ordered IrGa0.5Al0.5 (space group Fm-3m, no. 225) / r2SCAN meta-GGA / volume-normalised absorption cross-section of a small spherical particle in water over 400–700 nm 14 μm²/μm³ / volume-normalised absorption cross-section of a small spherical particle in water over 700–1350 nm 6.2 μm²/μm³
FePd15Bi4 (space group P4/mmm) / r2SCAN meta-GGA / resistivity–mean free path product along the worst axis 36.2 ×10⁻¹⁶ Ω m² / transport spin polarisation 6 %
LiNi4Al3 (space group P4/mmm, no. 123) / r2SCAN meta-GGA / average volume per atom 11.5 Å³ per atom
LaCu2Zn (space group R-3m, no. 166) / r2SCAN meta-GGA / Cu quadrupolar coupling magnitude 42.5 MHz / frequency of the uppermost Cu NQR line 21.2 MHz / principal EFG component Vzz at the Zn site 8.29 ×10²¹ V/m² / η of the EFG at Zn 0.00 / Zn quadrupolar coupling magnitude 24.5 MHz / frequency of the uppermost Zn NQR line 7.34 MHz
Ba2Ni2Cu (space group Cmce, no. 64) / r²SCAN with the coupling to phonons / γ (r2SCAN, with SOC correction if any) 9.36 mJ/(mol K²)
Cu3PSe3S (space group Cm, no. 8) / r²SCAN + SOC / spin-orbit split-off energy 0.098 eV / spin-splitting energy ΔE (VB) 9 meV / valence-band spin-splitting strength αv 0.29 eV Å / spin splitting of the conduction band 1 meV / conduction-band spin-splitting coefficient α 0.14 eV Å
ordered Mg0.5Hg0.5Se (space group I-42d, no. 122), +1% uniaxial strain along [001] / DFT (PBEsol) / lowest optical phonon frequency at Γ (imaginary shown as negative) 28.12 cm^-1
TiGa2Al3 (space group P-4m2, no. 115) / DFT (PBEsol) / density of states within about 0.2 eV of the Fermi energy 0.408 states/eV per atom
Cd2Fe3Si (space group R-3m, no. 166), +2.4% biaxial strain in the (0001) plane, other dimensions held / mBEEF / net magnetization 1.26 Bohr magnetons per atom
low-temperature Mn4Al11(010), terminated by a half layer of Al, with Al and Mn beneath / r2SCAN meta-GGA / surface energy γ 1.64 J/m2
AgIn2AsTe2 (space group I-4m2, no. 119), at 300 K / r²SCAN+rVV10 / 100 × F_cubic/F_harmonic at classical thermal displacements 22 / percentage contribution of four-phonon processes to the scattering of heat-carrying phonons 29 / 100 × κC/(κP + κC) 4
MoWGe4 (space group Cmme), 2 + 2 superlattice / PET-OMat-S (machine-learned potential) / average volume per atom 15.4 Å³ per atom
K2Be2Si6O15 (space group Cmc21) / r2SCAN meta-GGA / position of the strongest Raman peak 579 cm^-1 / integrated intensity of the strongest Raman line as a percentage of the total 11 / Raman scattering efficiency of the most intense mode 6.4 ×10⁻⁹ per cm per sr / Raman scattering efficiency dS/dΩ summed over all modes 56 ×10⁻⁹ per cm per sr / average high-frequency dielectric constant ε∞ 2.34
BAl3P3As (space group Pm, no. 6) / GFN1-xTB (tight binding) / VRH shear modulus G 39.12 GPa / modulus of elasticity (Hill average) 101.3 GPa / Poisson's ratio νH in the Hill approximation 0.295 / Vickers hardness predicted by an empirical model 5.908 GPa / polycrystalline P-wave velocity 6.897 km s⁻¹ / aggregate shear-wave velocity VS 3.719 km s⁻¹
FeTi3V2(PO4)6 (space group R3) / HSE06 hybrid DFT / calculated band-gap energy 0.99 eV
Ca2TiSnSi2O10 (space group P-1), electrons / HSE06 + SOC / thermopower at 300 K for a doping level of 1e+18 cm⁻³ -752 μV/K / thermopower at 300 K for a doping level of 1e+19 cm⁻³ -554 μV/K / thermopower at 300 K for a doping level of 1e+20 cm⁻³ -355 μV/K / thermopower at 300 K for a doping level of 1e+21 cm⁻³ -149 μV/K
ilmenite-type lithium niobate (space group R-3, no. 148) / the RPA on two polymorphs (on r²SCAN's orbitals) / random-phase approximation (RPA) energy referenced to the alternative crystal structure 38 meV per atom
C18H36La2O18S6 (space group P-1, no. 2) / r²SCAN+rVV10 / hull distance 95 meV per atom / energy of cohesion 4.55 eV/atom / crystal density 2.14 g/cm3
CePaSe3 (space group Pnma, no. 62) / r²SCAN+rVV10 / energy of cohesion 5.76 eV/atom / crystal density 7.72 g/cm3
Sr2MnPt3As4 (space group P-4m2) / r2SCAN meta-GGA / principal EFG component Vzz at the Sr site -0.83 ×10²¹ V/m² / η of the EFG at Sr 0.32 / Sr quadrupolar coupling magnitude 6.14 MHz / frequency of the uppermost Sr NQR line 1.01 MHz / principal EFG component Vzz at the Mn site 0.92 ×10²¹ V/m² / η of the EFG at Mn 0.00
elpasolite Rb2NaGaF6 / HSE06 hybrid DFT / calculated band-gap energy 8.67 eV
Ti2CoIn (space group C2/m) / r2SCAN meta-GGA / shear elastic modulus 50.2 GPa / tensile modulus 131 GPa / Poisson's ratio 0.30 / crystal density 6.69 g/cm3 / bulk modulus under hydrostatic loading 111 GPa / Ranganathan–Ostoja-Starzewski anisotropy index 0.73
CrV3O8 (space group Cm, no. 8) / r²SCAN+U / me* along b 0.93 m_e / electron mass 25° off the ab-plane normal 6.6 m_e / [10−1]-direction electron mass 26 m_e
trigonal GeO2(10-11)/SiO2(100) [P41212] junction / r²SCAN+rVV10 / shortest distance across the interface 1.61 Å
Zr4Rh (space group Cc) / r2SCAN meta-GGA / imaginary part of the interband dielectric function at 3 eV 15 / imaginary part of the interband dielectric function at 5 eV 9.7
amorphous InGaZnO4, substitutional Pt impurity at the In site, mean over sites / HSE06 hybrid DFT (remark: this method failed its lab check; a learned potential made the glass; often metastable) / (-1/-2) charge transition level above the VBM 3.64 eV / (-1/-2) charge transition level below the CBM -0.90 eV / (-1/-3) charge transition level above the VBM 3.44 eV / (-1/-3) charge transition level below the CBM -0.71 eV
LaCoGe (space group P4/nmm, no. 129), -2.25% biaxial strain in the (001) plane, other dimensions held / mBEEF / density of states within about 0.2 eV of the Fermi energy 0.472 states/eV per atom / spin polarization near the Fermi level 29.11 % / highest spin moment of any atom 0.551 μB
Sc2ZrO(10-10) (space group P63/mmc, no. 194), terminated by Zr (out of Sc2Zr), with 2 Sc (out of Sc2Zr) and 2 O beneath / r2SCAN meta-GGA / surface energy γ 1.37 J/m2
Ba2CrSbO6 (space group Fm-3m, no. 225) / r²SCAN+U / maximum phonon wavenumber 744 cm^-1 / average phonon wavenumber 312 cm^-1 / θD (from mean phonon frequency) 599 K / largest gap in the phonon spectrum 99 cm^-1 / phonon zero-point energy EZP 58.1 meV per atom / constant-volume specific heat capacity at 298 K 0.372 J/(g K)
Ca4ScSn3 (space group I4/mcm, no. 140) / r2SCAN meta-GGA / Ca 3d PDOS at EF (states/eV/Ca atom) 0.079 / Sc 3d PDOS at EF (states/eV/Sc atom) 0.68 / Sn 5s PDOS at EF (states/eV/Sn atom) 0.008 / Sn 5p PDOS at EF (states/eV/Sn atom) 0.062
CaPd6Sn4 (space group P-6m2) / r2SCAN meta-GGA / λ_dip (reflectance) 660 nm / reflectance at the dip 52 %
FeCo5Ga2 (space group I4/mmm, no. 139) / LDA (VWN) / net magnetization 1.09 Bohr magnetons per atom